Simulation summary

pyrite-type palladium pernitride (Pa-3) by DFT-PBEsol → volume of the unit cell 115.4 Å³, number of atoms in the cell 12
Pd5Sr2Si3 (Ibam) by DFT-r2SCAN → volume of the unit cell 760.8 Å³, number of atoms in the cell 40
NbRb2I6 (Fm-3m) by vdW-DF3-opt1 → volume of the unit cell (Z = 4) 1404 Å³, volume per atom 38.99 Å³
niobium monotelluride (P-6m2) by DFT-HSE06 → volume of the unit cell (2 atoms) 42.12 Å³